TiMo2Cr2 in Cmcm was studied in DFT-r2SCAN, where its mean Ti Bader volume equals 10.2 Å^3, its mean Mo Bader volume equals 17.1 Å^3 and its mean Cr Bader volume equals 13.2 Å^3.